{"formula": "YFe8Al4", "sg": "I4/mmm", "xc": "r2SCAN", "total spin moment [μB per formula unit]": 18.94}
{"formula": "KYPt2", "sg": "P4/mmm, #123", "xc": "r2SCAN", "magnetic moment per formula unit [μB]": 0.00}
{"formula": "Ti5Mn4Al", "sg": "P4/mmm, #123", "xc": "r2SCAN", "total spin moment [μB/formula unit]": 2.30}
{"formula": "BaTi2Se5", "sg": "R3m, #160", "xc": "r2SCAN", "net moment [μB/formula unit]": 0.00}
{"formula": "Fe3RhPt2", "sg": "P3m1, #156", "xc": "HSE06", "remark": "another spin order may be lower", "net magnetic moment [μB/formula unit]": 11.42}
{"formula": "AuSb7Te", "sg": "P3m1, #156", "xc": "r2SCAN", "total spin moment [μB per formula unit]": 0.00}
{"formula": "GeMo2SnTe6", "sg": "R3, #146", "xc": "PBE+D2", "remark": "another spin order may be lower", "total moment μ_tot [μB per formula unit]": 4.19}
{"formula": "TcSi2", "sg": "I4/mmm, #139", "xc": "PBE", "magnetic moment [μB/formula unit]": 0.00}